Calculated properties

Compound & Space group & Theory & Remark & Resistivity from phonons at 300 K (along c) [μΩ cm] \\
\hline
Ag3CuAl2 & P3m1 & DFT (r2SCAN) & doubtful & 10.00 \\